DFT results

r2SCAN+rVV10 gives fcc Ag(110) with a perovskite LaLuO3(100) overlayer (remark: an idealized interface; this method failed its lab check) a relaxed-ion inverse interface capacitance of 1.4 m²/F and an interface contribution to EOT (relaxed ions) of 0.5 Å.
HSE06 + spin-orbit coupling predicts that hole carriers in orthorhombic B2C3Th2 (space group Pnnm) has a Seebeck coefficient α for a doping density of 1e+18/cm³ at 900 K of -27 μV/K, a Seebeck coefficient α for a doping density of 1e+19/cm³ at 900 K of -27 μV/K, a Seebeck coefficient α for a doping density of 1e+20/cm³ at 900 K of -26 μV/K and a Seebeck coefficient α for a doping density of 1e+21/cm³ at 900 K of -18 μV/K.